First-principles data

Calculations on RbBeAs (C2/m) with r2SCAN+rVV10 shifted to the HSE06 gap yield a calculated absorption threshold measured from the band-gap energy of 0.46 eV, a photon energy hν at the 10 per micron onset of direct absorption of 2.93 eV, an absorption coefficient at 589 nm from direct transitions of 0.00 per μm and an ideal solar cell efficiency η (thickness L = 0.5 μm, direct absorption) of 11.0 %.